the lanthanum silver oxide La3AgO6 in P2/m, monoclinic was studied in r2SCAN with HSE06 band edges (remark: only lower bounds), where its p-type pinning level above the valence band edge equals 0.95 eV.

EuAuTeF in P4/nmm was studied in hybrid DFT (HSE06) (remark: doubtful), where its calculated band gap E_g equals 1.21 eV.

Within DFT (r2SCAN), Sr4N2Se in Cmcm, orthorhombic is found to have a r.m.s. amplitude of vibration of selenium parallel to the a axis at 298 K of 0.093 angstrom, a Se rms displacement from equilibrium along b, ⟨u_b²⟩^(1/2), at 298 K of 0.110 angstrom and a Se c-axis RMS displacement at 298 K of 0.116 angstrom.

Within r2SCAN+rVV10, the sodium barium strontium bromide Na2BaSrBr6 in R3, rhombohedral is found to have an average volume per atom of 33.8 Å3/atom.

Within DFT (r2SCAN), YSc3C2Se2 in P3m1, trigonal is found to have an interband threshold energy E_ib of 0.77 eV, a solar absorptance of an opaque sample of 63 %, a visible light transmittance of a 10 nm film of 34 %, a spectral extent of optical hyperbolicity of 0.00 eV and an interband ε_2 averaged over 800–2500 nm of 3.7.

AgGa2AsTe2 in I-4m2, tetragonal was studied in DFT (r2SCAN), where its lattice parameter along the a axis equals 4.194 angstrom, its c lattice constant equals 19.02 angstrom, its calculated density equals 5.731 g/cm³ and its nearest-neighbor distance averaged over all atoms equals 2.589 angstrom.

KNaGdNbO5 in P4/nmm, tetragonal (300 K) was studied in DFT (r2SCAN), where its upper cut-off frequency enclosing 50% of the integrated spectral thermal conductivity κ(ω) for 100 nm grains equals 64 cm-1 and its upper cut-off frequency enclosing 90% of the integrated spectral thermal conductivity κ(ω) for 100 nm grains equals 389 cm-1.

Cs2Pt3S4 in Fmmm was studied in r2SCAN+rVV10, where its average Cs Bader charge equals 0.82 e, its average Pt Bader charge equals 0.15 e and its average S Bader charge equals -0.52 e.

Within DFT (r2SCAN), the La-Co-Al compound La4CoAl in F-43m, cubic is found to have a ΔH_f of -0.16 eV/atom.

Within r2SCAN+rVV10 with HSE06 band edges, La at the Ca position in Ca2Sb2S5 in P2_1/c, monoclinic (crystallographic site 4e at (0.33, 0.23, 0.17), synthesis conditions most favoring the defect) (remark: further charges may be stable) is found to have a ΔH_f (E_F = E_VBM + E_g/2) of 0.23 eV.

HfTa2NbC4 in P4/mmm was studied in mBEEF, where its ΔH_f equals -0.70 eV/atom.

The (010) surface of TiSn7O16 in Immm (ending in 4 O over TiSn7O8, from the bulk band edges) was studied in hybrid DFT (HSE06), where its surface ionization potential (IP) equals 8.82 eV.